compound	method	remark	result
Ta3I7(110) [Cmce] grown on MoTe2(0001) [P6_3/mmc]	r2SCAN+rVV10 with HSE06 band edges	-	valence offset (film less substrate) -0.115 eV; conduction offset (film less substrate) -0.0809 eV
I-42d CdGeAs2(110) on I-42d CdSnP2(110)	HSE06	not checked against measurements	valence offset (film less substrate) 0.37 eV; conduction offset (film less substrate) -0.37 eV
BiVO4(010) [Pbcn] grown on BaMg2P2(0001) [P-3m1]	r2SCAN+rVV10 with HSE06 band edges	-	valence offset (film less substrate) -2.82 eV
MgCl2(0001) [P-3m1] grown on GeO2(110) [P4_2/mnm]	r2SCAN+rVV10 with HSE06 band edges	-	valence offset (film less substrate) 0.436 eV; conduction offset (film less substrate) 3.69 eV